First-principles data

We ran r2SCAN+rVV10 on C28H22Cl4N2Pt [P-1] and found that its gap slope with pressure is 4.0 meV/GPa, its calculated gap slope with log volume is -0.04 eV, its calculated least direct gap slope with log volume is -0.04 eV and its hydrostatic bulk modulus is 10.1 GPa.